1. CaGaGe (space group P6₃/mmc, no. 194): r²SCAN nearest neighbours (Ga–Ge) 2.52 Å, nearest neighbours (Ca–Ga) 2.96 Å, nearest neighbours (Ca–Ge) 3.10 Å
2. YRe4Si2 (space group P42/mnm): r²SCAN nearest neighbours (Re–Si) 2.44 Å, nearest neighbours (Y–Si) 3.00 Å
3. TiNiPd6 (space group P4/mmm): r²SCAN nearest neighbours (Pd–Pd) 2.73 Å, nearest neighbours (Ti–Pd) 2.73 Å, nearest neighbours (Ni–Pd) 2.74 Å
4. LaPa₃N₆ (space group P2₁/m, no. 11): r²SCAN nearest neighbours (Pa–N) 2.23 Å, nearest neighbours (La–N) 2.52 Å
5. BiFeO (space group P2/c, no. 13): r²SCAN+rVV10 nearest neighbours (Fe–O) 1.94 Å, nearest neighbours (Bi–Fe) 2.93 Å
6. Ba₂SrBi₂ (space group Ibam, no. 72): r²SCAN+rVV10 nearest neighbours (Sr–Bi) 3.32 Å, nearest neighbours (Ba–Bi) 3.49 Å
7. CaPt₄Au₈ (space group I4/mmm, no. 139): r²SCAN nearest neighbours (Pt–Au) 2.72 Å, nearest neighbours (Ca–Au) 3.06 Å
8. Hf2Ir5Pt (space group Pbam): r²SCAN nearest neighbours (Hf–Ir) 2.76 Å, nearest neighbours (Ir–Ir) 2.77 Å, nearest neighbours (Ir–Pt) 2.79 Å
9. Zn2GeS4 (space group I-42m): r²SCAN nearest neighbours (Ge–S) 2.22 Å, nearest neighbours (Zn–S) 2.34 Å
10. Ca₂AuIn₇ (space group P4̄m2, no. 115): r²SCAN nearest neighbours (In–In) 2.76 Å, nearest neighbours (Au–In) 2.85 Å, nearest neighbours (Ca–In) 3.45 Å
11. YScMg (space group Cmcm, no. 63): r²SCAN nearest neighbours (Sc–Mg) 3.16 Å, nearest neighbours (Y–Mg) 3.27 Å
12. TiFe6Ga (space group P4/mmm): r²SCAN nearest neighbours (Fe–Fe) 2.51 Å, nearest neighbours (Fe–Ga) 2.51 Å, nearest neighbours (Ti–Fe) 2.51 Å
13. SnV(PO₄)₂ (space group P2₁/m, no. 11): r²SCAN+U nearest neighbours (P–O) 1.49 Å, nearest neighbours (Sn–O) 2.00 Å, nearest neighbours (V–O) 2.07 Å
14. PbNpBr₆ (space group C2/m, no. 12): r²SCAN+rVV10 nearest neighbours (Np–Br) 2.75 Å, nearest neighbours (Pb–Br) 3.00 Å
15. RhPtSi (space group F-43m): r²SCAN nearest neighbours (Pt–Si) 2.43 Å, nearest neighbours (Rh–Si) 2.43 Å
16. Y₃CoSn₃ (space group C2/m, no. 12): r²SCAN nearest neighbours (Co–Sn) 2.61 Å, nearest neighbours (Sn–Sn) 2.95 Å, nearest neighbours (Y–Sn) 3.05 Å, nearest neighbours (Y–Co) 3.11 Å